{"formula": "AlBN2", "sg": "Cm", "xc": "PBE", "volume of the conventional unit cell (8 atoms) [Å³]": 73.17}
{"formula": "Ni2Cu7Sn3", "sg": "Imm2", "xc": "r2SCAN", "volume of the conventional unit cell [Å³]": 326.7, "number of formula units Z": 2}
{"formula": "SiGe", "sg": "P3m1", "xc": "Tersoff (force field)", "volume of the conventional unit cell [Å³]": 255.3, "number of formula units Z": 6, "volume per atom [Å³]": 21.28}
{"formula": "β-Pd3Mg", "sg": "Pm-3m", "xc": "r2SCAN", "volume of the conventional unit cell (Z = 1) [Å³]": 60.86, "volume per atom [Å³]": 15.21}
{"formula": "Cu3La2Ge", "sg": "Fmmm", "xc": "r2SCAN", "volume of the conventional unit cell [Å³]": 1032, "number of atoms in the cell": 48}
{"formula": "Mg6RhBi2", "sg": "P-62m", "xc": "r2SCAN", "volume of the conventional unit cell (9 atoms) [Å³]": 205.6}
{"formula": "SnInAu", "sg": "P42/mmc", "xc": "PBEsol", "volume of the conventional unit cell (6 atoms) [Å³]": 144.1}
{"formula": "Pt4Fe3Nb2", "sg": "C2/m", "xc": "r2SCAN", "volume of the conventional unit cell (Z = 2) [Å³]": 265.7}
{"formula": "Al4P2AsSb", "sg": "P-42m", "xc": "LDA", "volume of the conventional unit cell [Å³]": 180.3, "number of atoms in the cell": 8}
{"formula": "SnCu2", "sg": "Fd-3m", "xc": "PET-OMat-S (machine-learned potential)", "volume of the conventional unit cell [Å³]": 383.7, "number of atoms in the cell": 24, "volume per atom [Å³]": 15.99}
{"formula": "InLa2O2", "sg": "I4/mmm", "xc": "PET-OMAD-S (machine-learned potential)", "volume of the conventional unit cell [Å³]": 232.0, "number of atoms in the cell": 10}
{"formula": "InScY2Ba4Se10", "sg": "Cm", "xc": "r2SCAN", "volume of the conventional unit cell (36 atoms) [Å³]": 1076, "volume per atom [Å³]": 29.88}
{"formula": "Zr4Ti2NbBi", "sg": "Amm2", "xc": "r²SCAN+SOC", "volume of the conventional unit cell (Z = 2) [Å³]": 339.2, "volume per atom [Å³]": 21.20}
{"formula": "AgPt3", "sg": "P4/mmm", "xc": "r2SCAN", "volume of the conventional unit cell [Å³]": 62.96, "number of atoms in the cell": 4, "volume per atom [Å³]": 15.74}
{"formula": "Sn4Pd", "sg": "Ccce", "xc": "PBE", "volume of the conventional unit cell [Å³]": 498.4, "number of atoms in the cell": 20, "volume per atom [Å³]": 24.92}
{"formula": "Cs2AcLaTeS3", "sg": "Pm", "xc": "r2SCAN", "volume of the conventional unit cell [Å³]": 294.5, "number of atoms in the cell": 8}
{"formula": "TlKCl2", "sg": "P4/mmm", "xc": "SevenNet-l3i5 (machine-learned potential)", "volume of the conventional unit cell [Å³]": 136.0, "number of atoms in the cell": 4}
{"formula": "La4Al3InSe8", "sg": "Cm", "xc": "PBEsol", "volume of the conventional unit cell [Å³]": 778.6, "number of formula units Z": 2}
{"formula": "Fe2MgSe4", "sg": "P-1", "xc": "r2SCAN", "volume of the conventional unit cell [Å³]": 152.8, "number of formula units Z": 1}
{"formula": "Cu3NaSe2", "sg": "P-3m1", "xc": "PET-OMAD-S (machine-learned potential)", "volume of the conventional unit cell (6 atoms) [Å³]": 130.9}
{"formula": "potassium aurate", "sg": "Pmmm", "xc": "r2SCAN", "volume of the conventional unit cell (Z = 1) [Å³]": 63.48}
{"formula": "LaSnScTiO6", "sg": "F-43m", "xc": "r2SCAN", "volume of the conventional unit cell [Å³]": 508.5, "number of atoms in the cell": 40}
{"formula": "AlMo4GeC2", "sg": "P-6m2", "xc": "r2SCAN", "volume of the conventional unit cell (8 atoms) [Å³]": 106.2}
{"formula": "Hg3Cd2Se2Te3", "sg": "Imm2", "xc": "PBE", "volume of the conventional unit cell [Å³]": 686.7, "number of atoms in the cell": 20, "volume per atom [Å³]": 34.34}